First-principles data

compound & space group & method & electrons per atom (filled shells, Ga 4s) & band centre from the Fermi level (filled shells, Ga 4s) [eV] & electrons per atom (filled shells, Ga 4p) & band centre from the Fermi level (filled shells, Ga 4p) [eV] & electrons per atom (filled shells, C 2p) & band centre from the Fermi level (filled shells, C 2p) [eV] \\
\hline
Mn₄InGaC₂ & No. 187 & DFT (r2SCAN) & 1.2 & -6.84 & 2.3 & -3.80 & 3.4 & -5.44 \\